Simulation summary

According to r2SCAN+rVV10, Tl2CuNpCl8 (P2/m) has a valence-band separation Ev1 − Ev2 within the VBM spin channel of 0.00 eV.
According to DFT-r2SCAN, Cs2Na2IrO4 (C2/m) has a valence-band separation Ev1 − Ev2 within the VBM spin channel of 0.24 eV.